{"formula": "ScMg4Rh6P6", "sg": "Im-3m", "xc": "PBEsol, at 300 K with vibrations", "vibrationally corrected PBEsol equilibrium volume at room temperature [Å^3/atom]": 15.09}